Calculated properties

Within r2SCAN, orthorhombic NbSiTi2 (#63) is found to have a formation energy of -0.5 eV/atom. the monoclinic Bi15Ni26S16 (0 1 0) surface (#6) was studied in r2SCAN (remark: on the NiS side of (010), next to Ni), where its barrier to splitting gaseous H2 in r2SCAN equals 0.7 eV, its energy of H2's fragments side by side in r2SCAN equals 0.23 eV and its transition-state energy for splitting H2 in r2SCAN equals 0.70 eV.